{"formula": "monoclinic La3AgO6", "sg": "P2/m, no. 10", "case": "interstitial lanthanum", "xc": "r²SCAN with HSE06 band edges", "remark": "further charges may be stable", "(2+/3+) CTL above the VBM [eV]": 1.20, "(2+/3+) CTL below the CBM [eV]": 1.27, "(+/2+) CTL above the VBM [eV]": 1.71, "(+/2+) CTL below the CBM [eV]": 0.76}
{"formula": "Bi2Te3-type In2Te3", "case": "uniaxial strain ε = +3% along [11-20]", "xc": "r²SCAN+D3(BJ)", "DOS near E_F (about ±0.2 eV) [states/eV per atom]": 0.231, "strain-induced change in total energy [meV per atom]": 4.937, "applied uniaxial stress (σ > 0 for tension) [GPa]": 1.632}
{"formula": "defect chalcopyrite HgIn2Se4", "xc": "r²SCAN and r²SCAN+rVV10", "clamped-ion dielectric permittivity ε(∞)": 7.70, "ionic dielectric constant": 4.94, "refractive index n": 2.78, "refractive index anisotropy (Δn)": 0.036, "normal-incidence reflectance below the band gap": 0.221, "optical polarizability [Å³ per formula unit]": 33.0}
{"formula": "rhombohedral BeGeN2", "sg": "R3m, no. 160", "xc": "r²SCAN+rVV10", "magnetization M [μB/atom]": 0.00}
{"formula": "CaPb2SnTe4", "sg": "P2/m", "case": "+1.2% uniaxial strain along [001]", "xc": "PET-OMat-S (machine-learned potential)", "remark": "without LO-TO splitting", "maximum zone-center phonon frequency (no LO-TO splitting) [cm-1]": 157}
{"formula": "hexagonal BaCaOS", "sg": "P63mc, no. 186", "xc": "PBEsol+U+D4", "remark": "doubtful", "direction-averaged hole mass m_h (harmonic mean) [m_e]": 2.395}
{"formula": "orthorhombic NbAu5", "sg": "Cmmm, no. 65", "xc": "mBEEF", "mean atomic volume [A^3/atom]": 17.1}
{"formula": "SrAgAs", "sg": "I41md", "xc": "DFT (LDA)", "remark": "doubtful: it includes the strain energy of another functional's geometry", "energy difference ΔE with respect to the P-6m2 phase [meV per atom]": 20.91}
{"formula": "trigonal RbKMnCl6", "sg": "P312, no. 149", "xc": "r²SCAN+U+rVV10 shifted to the HSE06 gap", "theoretical E_onset − E_g [eV]": 0.13, "lowest photon energy with direct absorption coefficient α_dir ≥ 10 μm⁻¹ [eV]": 2.88, "direct optical absorption coefficient α at λ = 589 nm [per μm]": 0.00, "ideal solar conversion efficiency of a 0.5 micron thick PV cell without phonon-assisted absorption [%]": 12.3}
{"formula": "orthorhombic Sc2CuSi3", "sg": "Fmmm, no. 69", "xc": "DFT-r2SCAN", "average partial charge on scandium by Bader partitioning [e]": 1.55, "average partial charge on copper by Bader partitioning [e]": -0.88, "average partial charge on silicon by Bader partitioning [e]": -0.74}
{"formula": "tetragonal KRa4F10", "sg": "I4/m, no. 87", "xc": "DFT-HSE06", "theoretical energy gap for one spin direction [eV]": 8.21}
{"formula": "La2HAsO", "sg": "I-4m2", "xc": "DFT-r2SCAN", "theoretical smallest valence-to-conduction band separation at the same k-point [eV]": 0.24}
{"formula": "AsS2", "sg": "C2/m", "case": "+2% uniaxial strain along [010]", "xc": "r²SCAN+D3(BJ)", "mean atomic volume [A^3/atom]": 23.1}
{"formula": "amorphous Hf59Ti31Si10 oxide", "xc": "r²SCAN+rVV10", "remark": "a learned potential made the glass; this method failed its lab check; its conductivities tend to be low", "k_AF (T = 600 K) [W m⁻¹ K⁻¹]": 0.988}
{"formula": "monoclinic Zr3Ni2Si3Ge", "sg": "Cm, no. 8", "xc": "DFT-PBEsol", "mean atomic volume [A^3/atom]": 15.3}
{"formula": "monoclinic RbCN5O3", "sg": "P21/c, no. 14", "xc": "DFT-r2SCAN", "enthalpy of formation [eV per atom]": -0.18}
{"formula": "ordered SnSe0.75Te0.25", "case": "sheet, both in-plane lattice constants changed by +2.25%", "xc": "DFT-HSE06", "EA [eV]": 3.28}
{"formula": "monoclinic Rb2MgV3F12", "sg": "C2/m, no. 12", "xc": "DFT-HSE06", "theoretical energy gap for one spin direction [eV]": 8.00}
{"formula": "monoclinic NiTi2O2(PO4)2", "sg": "P21/c, no. 14", "xc": "r²SCAN+U", "distance to the convex hull [meV per atom]": 0.0, "ρ [g/cc]": 3.63}
{"formula": "DyBi2O4Cl", "sg": "P4/mmm", "xc": "DFT-r2SCAN", "remark": "4f levels left out", "distance to the convex hull [meV per atom]": 0.0, "ρ [g/cc]": 8.45, "formation energy with SOC [eV per atom]": -2.159}
{"formula": "tetragonal BaAu4Al8Si", "sg": "P4mm, no. 99", "xc": "DFT-r2SCAN", "remark": "metallic, and in good metals electrons carry most of the heat", "Pugh's ductility index (B/G)": 1.96, "longitudinal wave speed c_L [km/s]": 4.75, "transverse speed of sound [km/s]": 2.62, "v_m [km/s]": 2.92, "Θ_D [K]": 324, "theoretical minimum κ_L [W m⁻¹ K⁻¹]": 0.77}
{"formula": "cubic Ag3Sb4F24", "sg": "I-43d, no. 220", "xc": "DFT-r2SCAN", "Ag 4d PDOS per atom integrated over occupied states": 9.6, "Ag 4d-band center vs. E_F (occupied states) [eV]": -1.14, "Sb 5s PDOS per atom integrated over occupied states": 0.6, "Sb 5s-band center vs. E_F (occupied states) [eV]": -9.03, "Sb 5p PDOS per atom integrated over occupied states": 0.8, "Sb 5p-band center vs. E_F (occupied states) [eV]": -5.79}
{"formula": "tetragonal Pd5ZnAs", "sg": "P4/mmm, no. 123", "xc": "DFT-r2SCAN", "DOS near E_F (about ±0.2 eV) [states/eV per atom]": 0.342}
{"formula": "P63mc InN(11-20)/Ibam SiSe2(010) junction", "xc": "r²SCAN+rVV10 with HSE06 band edges", "valence band step from SiSe2 to InN [eV]": 0.99, "conduction band step from SiSe2 to InN [eV]": -0.99}
{"formula": "monoclinic CsTa2WTeSe3S2", "sg": "Cm, no. 8", "xc": "DFT-r2SCAN", "mean atomic volume [A^3/atom]": 28.2}
{"formula": "orthorhombic BeCd2Zn2S5", "sg": "Imm2, no. 44", "xc": "DFT-PBEsol", "static ε_r": 9.4}
{"formula": "TiOF", "sg": "P2/m", "xc": "r²SCAN+U", "shortest Ti–F distance [Å]": 1.97, "shortest Ti–O distance [Å]": 2.06}
{"formula": "monoclinic CaBi2ZrS6", "sg": "P21/m, no. 11", "xc": "DFT-r2SCAN", "mean atomic volume [A^3/atom]": 22.9}
{"formula": "tetragonal Cs3W2OCl10", "sg": "I4/mmm, no. 139", "xc": "r²SCAN+U+rVV10", "magnitude of the W spin magnetic moment with spin-orbit coupling [μ_B]": 0.61, "magnitude of the O spin magnetic moment with spin-orbit coupling [μ_B]": 0.17}
{"formula": "trigonal Co2Al2Si", "sg": "P-3m1, no. 164", "xc": "DFT-r2SCAN", "mean atomic volume [A^3/atom]": 12.6}
{"formula": "ZrIrPtAu", "sg": "Pmmm", "xc": "PET-OMat-S (machine-learned potential)", "Voigt–Reuss–Hill shear modulus [GPa]": 87.95, "Young's modulus (Voigt–Reuss–Hill average) [GPa]": 230.8, "Poisson's ratio (Hill)": 0.312, "polycrystalline longitudinal sound velocity [km/s]": 4.390, "transverse elastic wave velocity in the polycrystal [km/s]": 2.295, "Debye temperature derived from elastic moduli [K]": 298.5}
{"formula": "tetragonal Y2Ti2O5S2", "sg": "I4/mmm, no. 139", "case": "electrons", "xc": "HSE06 with spin–orbit coupling", "maximum power factor per unit relaxation time (PF/τ) at 300 K [×10¹⁰ W/(m K² s)]": 9.7, "maximum power factor per unit relaxation time (PF/τ) at 600 K [×10¹⁰ W/(m K² s)]": 19, "maximum power factor per unit relaxation time (PF/τ) at 900 K [×10¹⁰ W/(m K² s)]": 28}